Computed values

At the PBEsol+DMFT level, ordered V<sub>2</sub>Ge<sub>0.5</sub>Si<sub>0.5</sub>N [P-6m2, no. 187] shows a Sommerfeld parameter γ of 12.584 mJ/(mol K²). At the r²SCAN+rVV10 level, LaAu<sub>2</sub>Bi [P6<sub>3</sub>/mmc, no. 194] shows an energy above the convex hull of 13 meV per atom, a cohesive energy (E<sub>coh</sub>) of 4.38 eV atom⁻¹, a total DOS at the Fermi energy of 0.24 per eV per atom, a γ<sub>band</sub> of 2.28 mJ/(mol K²), a density ρ of 12.37 g/cm3 and a formation energy with SOC of -0.764 eV atom⁻¹. At the r2SCAN level, LaPdAgSn<sub>2</sub> [P4/nmm, no. 129] shows an energy above the convex hull of 0.0 meV per atom, a cohesive energy (E<sub>coh</sub>) of 4.18 eV atom⁻¹, a total DOS at the Fermi energy of 0.36 per eV per atom, a γ<sub>band</sub> of 4.30 mJ/(mol K²), a density ρ of 8.33 g/cm3 and a formation energy with SOC of -0.696 eV atom⁻¹. At the a learned potential, harmonic, at constant volume, without any electrons' part, on a structure that the potential relaxed and DFT didn't level, Sr7Mg4Cd13As16 [P-3m1] (element: Cd) shows a constant-volume heat capacity C<sub>V</sub> at 298 K (MLIP, harmonic approximation) of 956 J/(mol K). According to r2SCAN, SrLa<sub>2</sub>Co [P-3m1, no. 164] has an energy above the convex hull of 85 meV per atom, a cohesive energy (E<sub>coh</sub>) of 3.56 eV atom⁻¹, a total DOS at the Fermi energy of 0.81 per eV per atom, a γ<sub>band</sub> of 7.60 mJ/(mol K²) and a density ρ of 4.81 g/cm3. At the r2SCAN level, Zr<sub>4</sub>Co<sub>3</sub>Ge [Pm, no. 6] shows an energy above the convex hull of 122 meV per atom, a cohesive energy (E<sub>coh</sub>) of 5.47 eV atom⁻¹, a total DOS at the Fermi energy of 0.58 per eV per atom, a γ<sub>band</sub> of 10.96 mJ/(mol K²) and a density ρ of 7.44 g/cm3. According to PBEsol+DMFT, Co<sub>3</sub>Sn<sub>2</sub>Sb [P4/mmm, no. 123] has a Sommerfeld parameter γ of 29.964 mJ/(mol K²). According to r²SCAN+U, SrMgNi(PO<sub>4</sub>)<sub>2</sub> [P-1, no. 2] has a heat capacity at 50 K and constant volume of 30 J/(mol K), a heat capacity at 100 K and constant volume of 88 J/(mol K), a heat capacity at 200 K and constant volume of 170 J/(mol K), a heat capacity at 298 K and constant volume of 218 J/(mol K), a heat capacity at 600 K and constant volume of 283 J/(mol K) and a heat capacity at 1000 K and constant volume of 308 J/(mol K). According to r2SCAN, CsNbO<sub>3</sub> (cesium metaniobate) [P2<sub>1</sub>/c, no. 14] has a vibrational entropy S<sub>vib</sub> at T = 50 K of 21.5 J/(mol K), a vibrational entropy S<sub>vib</sub> at T = 100 K of 50.0 J/(mol K), a vibrational entropy S<sub>vib</sub> at T = 200 K of 98.0 J/(mol K), a vibrational entropy S<sub>vib</sub> at T = 298 K of 134.5 J/(mol K), a vibrational entropy S<sub>vib</sub> at T = 600 K of 211.0 J/(mol K) and a vibrational entropy S<sub>vib</sub> at T = 1000 K of 272.0 J/(mol K). At the r²SCAN+DMFT at 600 K level, BiIrO4 [P21/c] shows a percentage of magnetic-ion-derived states at the poorer edge of the DMFT gap E<sub>g</sub>, reported as 0 if E<sub>g</sub> is zero or set by a wide band of 0.00 % and an electronic heat capacity coefficient by DMFT of 13.32 mJ/(mol K²). At the r2SCAN level, Ti<sub>2</sub>Au<sub>6</sub>Al [P4<sub>2</sub>/mnm, no. 136] shows an energy above the convex hull of 59 meV per atom, a cohesive energy (E<sub>coh</sub>) of 4.11 eV atom⁻¹, a total DOS at the Fermi energy of 0.52 per eV per atom, a γ<sub>band</sub> of 10.98 mJ/(mol K²), a density ρ of 14.37 g/cm3 and a formation energy with SOC of -0.416 eV atom⁻¹. At the r2SCAN level, MnFe<sub>3</sub>Ga [P2<sub>1</sub>/m, no. 11] shows an energy above the convex hull of 82 meV per atom, a cohesive energy (E<sub>coh</sub>) of 4.05 eV atom⁻¹, a total DOS at the Fermi energy of 0.53 per eV per atom, a γ<sub>band</sub> of 6.20 mJ/(mol K²) and a density ρ of 7.69 g/cm3. At the PBEsol+DMFT level, Hf<sub>2</sub>SnVSe<sub>8</sub> [P3m1, no. 156] shows a Sommerfeld parameter γ of 51.36 mJ/(mol K²). At the r2SCAN level, Ti<sub>3</sub>V<sub>3</sub>Pt<sub>2</sub> [R32, no. 155] shows an energy above the convex hull of 0.0 meV per atom, a cohesive energy (E<sub>coh</sub>) of 5.54 eV atom⁻¹, a total DOS at the Fermi energy of 0.68 per eV per atom, a γ<sub>band</sub> of 12.80 mJ/(mol K²), a density ρ of 9.66 g/cm3 and a formation energy with SOC of -0.619 eV atom⁻¹. According to r2SCAN, GdScS3 [Pnma] has a heat capacity at 50 K and constant volume of 28.5 J/(mol K), a heat capacity at 100 K and constant volume of 67.0 J/(mol K), a heat capacity at 200 K and constant volume of 103.0 J/(mol K), a heat capacity at 298 K and constant volume of 114.0 J/(mol K), a heat capacity at 600 K and constant volume of 122.0 J/(mol K) and a heat capacity at 1000 K and constant volume of 123.5 J/(mol K). According to PBEsol+DMFT, FeAl6Si2 [P-62m] has a Sommerfeld parameter γ of 7.659 mJ/(mol K²). At the r2SCAN level, CoPt3 [C2/m] shows an energy above the convex hull of 52 meV per atom, a cohesive energy (E<sub>coh</sub>) of 5.52 eV atom⁻¹, a total DOS at the Fermi energy of 0.97 per eV per atom, a γ<sub>band</sub> of 9.12 mJ/(mol K²), a density ρ of 18.48 g/cm3 and a formation energy with SOC of -0.072 eV atom⁻¹. According to r2SCAN, Ta<sub>6</sub>W<sub>5</sub>Al [Immm, no. 71] has an energy above the convex hull of 36 meV per atom, a cohesive energy (E<sub>coh</sub>) of 7.72 eV atom⁻¹, a total DOS at the Fermi energy of 0.63 per eV per atom, a γ<sub>band</sub> of 17.6 mJ/(mol K²), a density ρ of 16.73 g/cm3 and a formation energy with SOC of -0.125 eV atom⁻¹. According to r²SCAN+DMFT at 600 K with a fixed double counting, Ta<sub>2</sub>Cr<sub>3</sub>B<sub>4</sub> [P2<sub>1</sub>/c, no. 14] has a percentage of magnetic-ion-derived states at the poorer edge of the DMFT gap E<sub>g</sub>, reported as 0 if E<sub>g</sub> is zero or set by a wide band of 0.00 % and an electronic heat capacity coefficient by DMFT of 11.34 mJ/(mol K²). At the r2SCAN level, ScAu6Zn8 [R-3] shows an energy above the convex hull of 55 meV per atom, a cohesive energy (E<sub>coh</sub>) of 2.70 eV atom⁻¹, a total DOS at the Fermi energy of 0.30 per eV per atom, a γ<sub>band</sub> of 10.5 mJ/(mol K²), a density ρ of 10.95 g/cm3 and a formation energy with SOC of -0.296 eV atom⁻¹. At the PET-OMAD-S (machine-learned potential) level, MgMoN2 [P63/mmc] (at 3 GPa) shows an entropy (298.15 K) of 47.36 J/(mol K). According to PBEsol+DMFT, Ti<sub>3</sub>Te<sub>2</sub> [I4/mmm, no. 139] has a Sommerfeld parameter γ of 11.255 mJ/(mol K²). At the r²SCAN, harmonic, at constant volume level, Th<sub>4</sub>CS<sub>3</sub> [Cmmm, no. 65] shows a harmonic heat capacity at 298 K by r2SCAN of 182.4 J/(mol K). At the PBEsol level, LiBaP [Cmcm] shows a C<sub>P</sub>(T = 300 K) of 69.33 J/(mol K) and an entropy (298.15 K) of 98.46 J/(mol K). According to r2SCAN, CuInCrS<sub>4</sub> [Imma, no. 74] has an energy above the convex hull of 69 meV per atom, a cohesive energy (E<sub>coh</sub>) of 3.78 eV atom⁻¹, a total DOS at the Fermi energy of 0.45 per eV per atom, a γ<sub>band</sub> of 7.42 mJ/(mol K²) and a density ρ of 4.48 g/cm3. According to PBEsol+DMFT, Sc<sub>3</sub>Ru<sub>2</sub>PdIn<sub>3</sub> [P-62m, no. 189] has a Sommerfeld parameter γ of 18.774 mJ/(mol K²). At the PBEsol+DMFT level, VPd<sub>7</sub> [Fm-3m, no. 225] shows a Sommerfeld parameter γ of 31.312 mJ/(mol K²). At the PBEsol+DMFT level, V<sub>3</sub>Cr<sub>3</sub>Sb<sub>2</sub> [R32, no. 155] (under an applied pressure of 5 GPa) shows a Sommerfeld parameter γ of 21.016 mJ/(mol K²). According to PBEsol+DMFT, the (100) facet of Hf<sub>4</sub>VN<sub>4</sub> [I4/m, no. 87] (t<sub>film</sub> = 10.3 Å) has a Sommerfeld parameter γ of 22.554 mJ/(mol K²). According to r2SCAN, CuSnSbS<sub>4</sub> [Imma, no. 74] has a heat capacity at 50 K and constant volume of 52.5 J/(mol K), a heat capacity at 100 K and constant volume of 107.8 J/(mol K), a heat capacity at 200 K and constant volume of 150.5 J/(mol K), a heat capacity at 298 K and constant volume of 163.1 J/(mol K), a heat capacity at 600 K and constant volume of 171.5 J/(mol K) and a heat capacity at 1000 K and constant volume of 173.6 J/(mol K). At the r2SCAN level, C40 tantalum digermanide (TaGe2) shows an energy above the convex hull of 26 meV per atom, a cohesive energy (E<sub>coh</sub>) of 5.44 eV atom⁻¹, a total DOS at the Fermi energy of 0.39 per eV per atom, a γ<sub>band</sub> of 2.76 mJ/(mol K²), a density ρ of 11.26 g/cm3 and a formation energy with SOC of -0.196 eV atom⁻¹. Measurements on it find a density of 11.28 g/cm³ (CrSi2 type, pycnometric). At the r²SCAN+U level, AgCr(PO<sub>4</sub>)<sub>2</sub> [P-1, no. 2] shows an energy above the convex hull of 78 meV per atom, a total DOS at the Fermi energy of 0.05 per eV per atom, a γ<sub>band</sub> of 1.3 mJ/(mol K²) and a density ρ of 3.96 g/cm3.